HSE06 run on Rb₂LiAlH₆ (space group Fm-3m) finished: average electron effective mass = 0.44 m_e
r2SCAN run on BiTaO₄ (space group P-1) finished: average electron effective mass = 1.40 m_e